{"formula": "iron vanadium sulfide (FeV2S4)", "sg": "C2/m, #12", "xc": "DFT (r2SCAN)", "spin polarization of the density of states at the Fermi level [%]": -100}
{"formula": "Mn2NbSi", "sg": "Fm-3m", "xc": "DFT (r2SCAN)", "spin polarization of the density of states at the Fermi level [%]": 2}